First-principles data

[r2SCAN meta-GGA] Bi1 Ir1 O8 Zn2 (space group Cmmm, #65): modulus of rigidity = 57.1 GPa, elastic modulus (E) = 152 GPa, Poisson's ratio σ = 0.33, volumetric mass density = 7.92 g/cm³, bulk modulus under hydrostatic loading = 149 GPa, Ranganathan–Ostoja-Starzewski anisotropy index = 1.6
[r2SCAN meta-GGA] Al1 Rh1 Ti1 V1 (space group F-43m, #216): modulus of rigidity = 107 GPa, elastic modulus (E) = 266 GPa, Poisson's ratio σ = 0.24, volumetric mass density = 6.54 g/cm³, bulk modulus under hydrostatic loading = 173 GPa, Ranganathan–Ostoja-Starzewski anisotropy index = 0.16
[r2SCAN+U] Ca2CoSbO6 (space group P21/m): modulus of rigidity = 84.1 GPa, elastic modulus (E) = 215 GPa, Poisson's ratio σ = 0.28, volumetric mass density = 5.11 g/cm³, bulk modulus under hydrostatic loading = 163 GPa, Ranganathan–Ostoja-Starzewski anisotropy index = 0.11
[r2SCAN+rVV10] monoclinic MnSb2S4: modulus of rigidity = 11.6 GPa, elastic modulus (E) = 30.8 GPa, Poisson's ratio σ = 0.32, volumetric mass density = 4.31 g/cm³, bulk modulus under hydrostatic loading = 24.3 GPa, Ranganathan–Ostoja-Starzewski anisotropy index = 12 [measured: MnSb2S4 (Pnma): density 4.512 g/cm³ (single crystal, 295 K, X-ray density, single-crystal X-ray diffraction)]